When TiNF [#59] is calculated with r2SCAN+rVV10, the frequency of the softest optical mode at the Brillouin-zone center is 116 1/cm, the max. Gamma-point phonon frequency (incl. LO/TO splitting) is 789 1/cm and the average frequency of the IR-active modes is 124 1/cm.
We ran r2SCAN+rVV10 on TlF [#59] and found that its frequency of the softest optical mode at the Brillouin-zone center is 59 1/cm, its max. Gamma-point phonon frequency (incl. LO/TO splitting) is 316 1/cm and its lowest principal static relative permittivity is 9.18.
When 6H-PbI2 [P3m1] is calculated with r2SCAN+rVV10, the frequency of the softest optical mode at the Brillouin-zone center is 13 1/cm, the max. Gamma-point phonon frequency (incl. LO/TO splitting) is 127 1/cm and the lowest principal static relative permittivity is 5.64.
When spinel MgSc$_2$Se$_4$ is calculated with r2SCAN+rVV10, the frequency of the softest optical mode at the Brillouin-zone center is 69 1/cm and the max. Gamma-point phonon frequency (incl. LO/TO splitting) is 325 1/cm.
We ran r2SCAN+rVV10 on ScSn$_3$F$_9$ [#148] and found that its frequency of the softest optical mode at the Brillouin-zone center is 33 1/cm, its max. Gamma-point phonon frequency (incl. LO/TO splitting) is 572 1/cm and its lowest principal static relative permittivity is 6.70.
We ran r2SCAN+rVV10 on sodalite-type AlPO$_4$ [#218] and found that its frequency of the softest optical mode at the Brillouin-zone center is 66 1/cm and its max. Gamma-point phonon frequency (incl. LO/TO splitting) is 1241 1/cm.
When Li$_2$SnO$_2$ [#11] is calculated with r2SCAN+rVV10, the frequency of the softest optical mode at the Brillouin-zone center is 69 1/cm and the max. Gamma-point phonon frequency (incl. LO/TO splitting) is 799 1/cm.
We ran r2SCAN+rVV10 on CsP2 [P21/m] and found that its frequency of the softest optical mode at the Brillouin-zone center is 40 1/cm and its highest Γ-point phonon frequency without LO–TO splitting is 532 1/cm.
We ran r2SCAN+rVV10 on Ca$_2$CdAs$_2$ [#36] and found that its frequency of the softest optical mode at the Brillouin-zone center is 71 1/cm and its max. Gamma-point phonon frequency (incl. LO/TO splitting) is 254 1/cm.
When stibnite-type Bi$_2$S$_3$ is calculated with r2SCAN+rVV10, the frequency of the softest optical mode at the Brillouin-zone center is 19 1/cm, the max. Gamma-point phonon frequency (incl. LO/TO splitting) is 305 1/cm and the average frequency of the IR-active modes is 76 1/cm.
When beta-Na$_3$PS$_4$ is calculated with r2SCAN+rVV10, the frequency of the softest optical mode at the Brillouin-zone center is 81 1/cm, the max. Gamma-point phonon frequency (incl. LO/TO splitting) is 557 1/cm and the average frequency of the IR-active modes is 94 1/cm.
When K$_2$Li(BF$_4$)$_3$ [#165] is calculated with r2SCAN+rVV10, the frequency of the softest optical mode at the Brillouin-zone center is -13 1/cm and the max. Gamma-point phonon frequency (incl. LO/TO splitting) is 1176 1/cm.
When Ba$_2$(OH)$_3$I [#189] is calculated with r2SCAN+rVV10, the frequency of the softest optical mode at the Brillouin-zone center is 52 1/cm, the max. Gamma-point phonon frequency (incl. LO/TO splitting) is 3649 1/cm and the average frequency of the IR-active modes is 75 1/cm.